Computed values

Calculations on the 99Ru Mössbauer spectrum of hexagonal Bi2RuZr6 (P-62m, #189) with DFT (r2SCAN) yield an isomer shift at Ru nuclei with respect to a metallic Ru absorber of 0.30 mm/s, a signed quadrupole coupling constant (QCC) of Ru of 1.33 mm/s, an EFG V_zz (Ru) of 17.1 ×10²¹ V/m² and a η of the EFG at Ru of 0.00.

With DFT (r2SCAN), we obtain for the 99Ru Mössbauer spectrum of TaMnRuAl (P4mm) an isomer shift at Ru nuclei with respect to a metallic Ru absorber of -0.20 mm/s, a signed quadrupole coupling constant (QCC) of Ru of -0.48 mm/s, an EFG V_zz (Ru) of -6.18 ×10²¹ V/m² and a η of the EFG at Ru of 0.05.